monoclinic Mn₅Ge₃Br₁₆ in Cm / r2SCAN+U+rVV10 / μ0M 0.087 T
tetragonal AcBaRb₂F₈ in I4̄m2 / DFT-r2SCAN / μ0M 0.047 T / electron spin polarisation at εF -100 %
hexagonal Pu₂H₃Se in P6₃/mmc / DFT-r2SCAN / μ0M 1.42 T / electron spin polarisation at εF 100 %
RbTlMnBr6 in P-31c / r2SCAN+U+rVV10 / μ0M 0.11 T
rhombohedral NiCaLi₂F₆ in R3 / r2SCAN+U / μ0M 0.21 T
orthorhombic FeBa₂F₆ in Cmce / r2SCAN+U / μ0M 0.29 T
cubic Fe₄VMg in F4̄3m / DFT-r2SCAN / μ0M 1.01 T / electron spin polarisation at εF -1 %
Sc3ZrTi in Amm2 / DFT-r2SCAN / μ0M 0.015 T / electron spin polarisation at εF 41 %
orthorhombic UAuSr₂S₅ in Cmc2₁ / DFT-r2SCAN / μ0M 0.072 T / electron spin polarisation at εF 57 %
orthorhombic Mn₆Cr₅V in Cmmm / DFT-r2SCAN / μ0M 0.29 T / electron spin polarisation at εF 25 %
trigonal NpTlLiI₆ in P3̄1c / r2SCAN+U / μ0M 0.089 T
orthorhombic ZrMnRbSe₃ in Cmcm / r2SCAN+rVV10 / μ0M 0.30 T / electron spin polarisation at εF -100 %